scheelite-type BaWO$_4$ (I4$_1$/a)
functional: r2SCAN+rVV10
cell volume: 396.3 Å³
number of atoms in the cell: 24
volume per atom: 16.51 Å³

Cd$_3$SSe$_2$ (Imm2)
functional: SevenNet-0 (machine-learned potential)
unit cell volume: 344.1 Å³
number of formula units Z: 2
volume per atom: 28.67 Å³

Cd$_4$SnTe$_5$ (R3m)
functional: AM05
unit cell volume (hexagonal axes): 1105 Å³
number of formula units Z: 3

MgO
functional: r2SCAN meta-GGA
conventional cell volume: 74.67 Å³
number of atoms in the cell: 8

Ag$_2$BeSnSe$_4$ (I-42m)
functional: r2SCAN+rVV10
cell volume V (16 atoms): 385.3 Å³

TaAlAg4 (F-43m)
functional: HISS
cell volume V (24 atoms): 428.7 Å³

In3AlPAs3 (Cm)
functional: PBE0
cell volume: 419.1 Å³
number of atoms in the cell: 16

Ag$_2$CuAl (Pmmm)
functional: DFT-LDA
unit-cell volume: 57.52 Å³
number of atoms in the cell: 4

La$_3$AsO$_6$ (Cmc2$_1$)
functional: r2SCAN meta-GGA
conventional cell volume (40 atoms): 679.2 Å³

LiIrSe2 (R-3m)
functional: PET-OMAD-S (machine-learned potential)
unit cell volume (hexagonal axes): 215.6 Å³
number of formula units Z: 3

LaIrIn$_2$ (Cmcm)
functional: MACE-MPA-0 (machine-learned potential)
unit cell volume (Z = 4): 378.8 Å³

ScLiZnAl (F-43m)
functional: DFT (PBEsol)
volume of the unit cell: 251.7 Å³
number of atoms in the cell: 16
volume per atom: 15.73 Å³

MgPt$_2$In (I4/mmm)
functional: vdW-DF3-opt1
conventional cell volume (8 atoms): 130.8 Å³

InGa (Pm-3m)
functional: PET-OMat-S (machine-learned potential)
unit-cell volume: 47.20 Å³
number of formula units Z: 1

anatase-type SnO$_2$
functional: DFT (PBEsol)
unit cell volume (12 atoms): 164.1 Å³

NaLiS$_2$ (P3m1)
functional: DFT (PBEsol)
conventional cell volume: 151.8 Å³
number of formula units Z: 2